Calculated properties

Formula  Symmetry  Method  Excess of the least direct gap over the band gap by DD-r2SCANH [eV]
Ca$_2$P$_2$Se$_6$  P2$_1$/c, #14  DD-r2SCANH with spin-orbit coupling  0.03